Computed values

Task: estimate the r2SCAN result for BaSrPdSi₃ (space group Fmmm).
Answer: lightness (L*) 64, redness (a*) 3, CIELAB b* -1 and chroma C* 3

Task: estimate the r2SCAN result for La₂ScS₃ (space group P3̄m1).
Answer: real dielectric function ε_1(633 nm) -3.8 and ε_2 at 633 nm 2.7

Task: estimate the r2SCAN result for Ba4Lu6O13 (space group Iba2).
Answer: optical dielectric constant calculated with r2SCAN 3.89

Q: What does r2SCAN give for Fe4Zn9 (space group I-43m)?
A: The net magnetic moment μ is 0.8 μB per atom.

Q: What does r²SCAN+rVV10 give for Hf₃MoAs₆ (space group Pmc2₁)?
A: The volume is 18 Å3/atom.

Q: What does r²SCAN+U give for K₂NiPd₃F₁₂ (space group P1)?
A: The site-resolved magnetic moment (Ni) is 1.72 μB.

Q: What does r²SCAN+rVV10 give for C₁₃H₁₄N₂O₃ (space group P2₁)?
A: The minimum carbon–hydrogen bond distance d_min is 1.08 Å, the minimum carbon–oxygen bond distance d_min is 1.20 Å, the minimum carbon–nitrogen bond distance d_min is 1.29 Å and the d_NN(C–C) is 1.38 Å.

Q: What does PET-MAD-S 1.6 (machine-learned potential) give for In₆PBi₄Sb (space group P3m1)?
A: The volume is 36 Å3/atom.

Task: estimate the r²SCAN+rVV10 result for BiAlO₃ (space group R3̄) (300 K).
Answer: median v_g of heat-carrying phonons along the κ_max direction 2.2 km/s and median lifetime of phonons carrying heat along the best-conducting direction 28 ps

Q: What does diffusion Monte Carlo on cohesion (with LDA's fixed nodes) give for Te₄O₉ (space group R3̄)?
A: The diffusion Monte Carlo cohesive energy is 3.47 eV/atom.

Q: What does r2SCAN give for CaY₃Co₈P₈ (space group P4/mmm)?
A: The electric field gradient (EFG) V_zz at calcium nuclei is -0.88 ×10²¹ V/m², the asymmetry parameter η of the Ca EFG tensor is 0.00, the modulus of the calcium nuclear quadrupole coupling e²Qq/h is 0.871 MHz and the highest zero-field quadrupole resonance frequency of the Ca nuclei is 0.187 MHz.

Task: estimate the r2SCAN result for Y₃Pd₅Cu₂ (space group P4/mbm).
Answer: intensity reflection coefficient at 450 nm 46 %, intensity reflection coefficient at 550 nm 55 %, intensity reflection coefficient at 633 nm 58 % and intensity reflection coefficient at 650 nm 59 %

Task: estimate the r2SCAN result for Cu₂SeS (space group P4̄m2).
Answer: density 5.31 g cm⁻³, energy above the convex hull of competing phases 15 meV atom⁻¹, cohesive energy E_c 3.55 eV/atom and DOS at E_F 0.82 per eV per atom

Q: What does r2SCAN give for La₃WO₆(BO₃) (space group P6₃)?
A: The E(VB) − E(VB−1) is 0.00 eV.

Task: estimate the r2SCAN result for La₂Ru₃ (space group Fdd2).
Answer: average net Bader charge per La atom 1.32 e and average net Bader charge per Ru atom -0.88 e

Q: What does r2SCAN give for Mn₂SiSe₄ (space group Pnma)?
A: The average net Bader charge per Mn atom is 1.20 e, the average net Bader charge per Si atom is 2.21 e and the average net Bader charge per Se atom is -1.15 e.

Q: What does r2SCAN give for LaAg₂Zn₃ (space group Cmcm)?
A: The spectral width of the hyperbolic regime is 0.00 eV and the average interband ε₂ between 800 and 2500 nm is 42.

Task: estimate the r2SCAN result for La₂Zr₃Ge₄ (space group P2₁/c).
Answer: degree of elongation of the equilibrium particle shape 1.02, flatness of the crystal's equilibrium form 1.19, Wulff area fraction of the main facet family 23 %, average surface energy of the equilibrium crystal shape 1.32 J/m², E_form (5 nm NP) -0.701 eV/atom and sphericity of the Wulff shape 0.94

Q: What does r²SCAN+rVV10 with HSE06 band edges give for orthorhombic Cr₃C₂(100) on top of hexagonal CuScO₂(112̄0) (remark: this method failed a lab check: a barrier's change between two metals on one substrate)?
A: The electron barrier height is 1.73 eV and the hole barrier height is 1.92 eV.

Q: What does r2SCAN give for CuMgGe₃N₅ (space group P222₁)?
A: The volume is 12 Å3/atom.

Q: What does r²SCAN+rVV10 give for CeAuGa₃ (space group I4mm)?
A: The calculated bandgap energy is 0.0 eV.

Q: What does r²SCAN+rVV10 give for Tl₃Ba₂US₆ (space group C2/m)?
A: The CBM effective mass is 4.90 m_0.

Task: estimate the r²SCAN+rVV10 result for amorphous (ZrO₂)₀.₄₃₅(Ta₂O₅)₀.₁₈₄(Al₂O₃)₀.₁₇₇(HfO₂)₀.₂₀₄ (remark: a learned potential made the glass).
Answer: average BEC of Al 3.05 e, average BEC of Hf 5.02 e, average BEC of O -2.36 e, average BEC of Ta 5.78 e and average BEC of Zr 5.15 e

Task: estimate the BEEF-vdW result for CrV₂CN₂ (space group Fmmm) (-1% (001) biaxial strain).
Answer: net magnetic moment μ 0.0 μB per atom